- WFe2Al (Fm-3m): r2SCAN meta-GGA (remark: not the ground state) cell volume V 195.8 Å³, number of formula units Z 4
- CdIBr (P4/nmm): PET-OMat-S (machine-learned potential) cell volume V 199.8 Å³, number of formula units Z 2, volume per atom 33.30 Å³
- Sc2Se2Te (Immm): GGA-PBEsol cell volume V 257.7 Å³, number of atoms in the cell 10
- Pd7Zn (Fm-3m): GGA-PBEsol cell volume V (32 atoms) 459.8 Å³, volume per atom 14.37 Å³
- SrIr2Sb2 (P4/nmm): r2SCAN meta-GGA cell volume V 221.3 Å³, number of formula units Z 2
- TaSbS5 (I4mm): MACE-MPA-0 (machine-learned potential) cell volume V 496.5 Å³, number of formula units Z 2, volume per atom 35.47 Å³
- lead(II) zirconate (I4/m): GGA-PBE cell volume V 720.6 Å³, number of atoms in the cell 40, volume per atom 18.02 Å³
- Pt5Ag (Cmmm): EAM (force field) cell volume V (12 atoms) 180.7 Å³